Computed values

formula & space group & case & method & result & expt. \\
\hline
α-Ta2C & P-3m1 & - & BEEF-vdW & lattice constant a 3.120 Å; c-axis length 4.962 Å & a = 3.1, c = 4.94 Å (CdI2 type (C6)) \\
RuRhGa2 & P4/mmm & - & r²SCAN & lattice constant a 4.227 Å; c-axis length 3.011 Å & - \\
VMoNi8 & P4/m & - & r²SCAN & lattice constant a 5.631 Å; c-axis length 3.486 Å; crystal density 9.259 g/cm3; nearest-neighbor distance averaged over all atoms 2.474 Å & - \\
Nb8ReN9 & R3m & far pair & r²SCAN & lattice constant a 8.867 Å; c-axis length 16.77 Å; d_min(Re–Re) 5.120 Å & - \\
Ti2Pt3 & C2/m & - & r²SCAN & lattice constant a 8.740 Å; unit-cell parameter b 3.895 Å; c-axis length 6.118 Å; crystal density 14.72 g/cm3; nearest-neighbor distance averaged over all atoms 2.680 Å; conventional unit cell angle β 132.5 degrees & - \\
Ga6AlP4As3 & Imm2 & phosphorus-site germanium (site 2 of 4), substitution level 1/8 & r²SCAN & lattice constant a 3.923 Å; unit-cell parameter b 3.923 Å; c-axis length 39.17 Å; avg. dopant–NN distance (4 neighbors) 2.424 Å; relative change in volume per atom 0.991 % & - \\